Ba5PtSe4 [I4/mmm] was studied in r2SCAN+rVV10, where its B/G equals 1.79, its speed of sound (longitudinal) equals 3.56 km/s, its transverse elastic wave velocity v<sub>t</sub> equals 2.01 km/s, its average sound speed v<sub>avg</sub> equals 2.24 km/s, its Debye characteristic temperature equals 203 K and its κ<sub>min</sub> equals 0.39 W/m·K. Ga1 Sn1 V4 [P4/mmm] was studied in r²SCAN (remark: metallic, and in good metals electrons carry most of the heat), where its B/G equals 1.33, its speed of sound (longitudinal) equals 5.76 km/s, its transverse elastic wave velocity v<sub>t</sub> equals 3.53 km/s, its average sound speed v<sub>avg</sub> equals 3.90 km/s, its Debye characteristic temperature equals 469 K and its κ<sub>min</sub> equals 1.2 W/m·K. Y3 Zn4 Zr1 [P4/mmm] was studied in r²SCAN (remark: metallic, and in good metals electrons carry most of the heat), where its B/G equals 2.00, its speed of sound (longitudinal) equals 4.54 km/s, its transverse elastic wave velocity v<sub>t</sub> equals 2.49 km/s, its average sound speed v<sub>avg</sub> equals 2.78 km/s, its Debye characteristic temperature equals 297 K and its κ<sub>min</sub> equals 0.69 W/m·K. Au1 Ga1 Sc1 [P-62m] was studied in r²SCAN (remark: metallic, and in good metals electrons carry most of the heat), where its B/G equals 1.92, its speed of sound (longitudinal) equals 4.55 km/s, its transverse elastic wave velocity v<sub>t</sub> equals 2.52 km/s, its average sound speed v<sub>avg</sub> equals 2.81 km/s, its Debye characteristic temperature equals 318 K and its κ<sub>min</sub> equals 0.77 W/m·K. Within r²SCAN, Au1 C3 Sc4 [P6<sub>3</sub>/mmc] (remark: metallic, and in good metals electrons carry most of the heat) is found to have a B/G of 2.16, a speed of sound (longitudinal) of 5.84 km/s, a transverse elastic wave velocity v<sub>t</sub> of 3.12 km/s, an average sound speed v<sub>avg</sub> of 3.49 km/s, a Debye characteristic temperature of 422 K and a κ<sub>min</sub> of 1.1 W/m·K. La5As4Se [I4/mmm] was studied in r2SCAN+rVV10 (remark: metallic, and in good metals electrons carry most of the heat), where its B/G equals 1.67, its speed of sound (longitudinal) equals 4.64 km/s, its transverse elastic wave velocity v<sub>t</sub> equals 2.67 km/s, its average sound speed v<sub>avg</sub> equals 2.97 km/s, its Debye characteristic temperature equals 287 K and its κ<sub>min</sub> equals 0.59 W/m·K. La1 Nb2 O6 [C2/m] was studied in r²SCAN (remark: metallic, and in good metals electrons carry most of the heat), where its B/G equals 2.19, its speed of sound (longitudinal) equals 6.28 km/s, its transverse elastic wave velocity v<sub>t</sub> equals 3.35 km/s, its average sound speed v<sub>avg</sub> equals 3.74 km/s, its Debye characteristic temperature equals 459 K and its κ<sub>min</sub> equals 1.2 W/m·K. Within r²SCAN, Al1 Ca2 Ge2 [C2/m] (remark: metallic, and in good metals electrons carry most of the heat) is found to have a B/G of 1.75, a speed of sound (longitudinal) of 4.94 km/s, a transverse elastic wave velocity v<sub>t</sub> of 2.81 km/s, an average sound speed v<sub>avg</sub> of 3.13 km/s, a Debye characteristic temperature of 327 K and a κ<sub>min</sub> of 0.73 W/m·K.